First-principles data

[LDA] B2 CsI: mean electronic relative permittivity = 3.707, long-wavelength refractive index (mean over directions) = 1.925, birefringence (extraordinary less ordinary index) = 0.000 [measured: electronic permittivity 3.09 (low temperature), refractive index 1.79 (typical value)]